First-principles data

Calculations on monoclinic Y3Pt2Si4 (C2/m) with DFT (r2SCAN) yield a computed band gap of 0.00 eV.

With hybrid DFT (HSE06), we obtain for tetragonal Mn3AsPo2 (I4/mmm) a computed band gap of 1.01 eV.

Calculations on orthorhombic CsGdBeS3 (Cmcm) with hybrid DFT (HSE06) yield a computed band gap of 3.51 eV.

Calculations on a film, in (110) orientation, of HfAgCuIn (~14 Å thick) with TM yield a computed band gap of 0.00 eV.